Simulation summary

Calculations on Y3MgAgAu2In2 [Amm2] with r2SCAN yield an ωp of 3.75 eV, an rms band velocity at the Fermi level of 5.05 ×10⁵ m/s, a resistivity–mean free path product (ρλ) of 18.9 ×10⁻¹⁶ Ω m², a min. plasma freq. of 2.64 eV, a maximum plasma frequency of 5.30 eV and a product of bulk resistivity and mean free path (ρ0λ) along the optimal axis of 9.78 ×10⁻¹⁶ Ω m².